First-principles data

| crystal | space group | system | theory | result |
|---|---|---|---|---|
| monoclinic SnVF4 | C2/c, No. 15 | - | r2SCAN+U | shear modulus of elasticity 21.5 GPa; E-modulus 57.5 GPa; ν 0.34; crystal density 4.65 g/cm3; B 57.7 GPa; elastic anisotropy index Aᵁ 0.43 |
| monoclinic Ba3LaAu4 | Pm, No. 6 | - | DFT (r2SCAN) | Ba 5d projected DOS at the Fermi level (states/eV per Ba atom) 0.79; La 5d projected DOS at the Fermi level (states/eV per La atom) 1.55; La 4f projected DOS at the Fermi level (states/eV per La atom) 0.11; Au 5d projected DOS at the Fermi level (states/eV per Au atom) 0.042 |
| orthorhombic Bi4O4Se3 | Amm2, No. 38 | (0 1 3) slab | r2SCAN+rVV10 | surface energy per unit area 0.66 J m-2 |
| cubic NaBa2IO6 | Fm-3m, No. 225 | - | DFT (r2SCAN) | EFG Vzz (Na) 0.00 ×10²¹ V/m²; EFG Vzz (Ba) 0.00 ×10²¹ V/m²; EFG Vzz (I) 0.00 ×10²¹ V/m²; EFG Vzz (O) 13.1 ×10²¹ V/m²; oxygen electric field gradient (EFG) asymmetry parameter 0.00; O quadrupolar coupling constant CQ (absolute value) 8.14 MHz |